DFT results

Sr2Pd4ZnSb3 [P-4m2] by r2SCAN => lightness in the CIE L*a*b* color space 78, color coordinate a* -2, b* value 16, CIELAB chroma C* 17
SnAs₂ (tin arsenide) [Pnnm, orthorhombic] by r2SCAN => theoretical E_gap 0.00 eV